First-principles data

When monoclinic LaO$_{2}$ [C2/m] is calculated with HSE06 (remark: doubtful: it includes the strain energy of another functional's geometry), the structural energy difference relative to the Immm form is -75.34 meV atom⁻¹.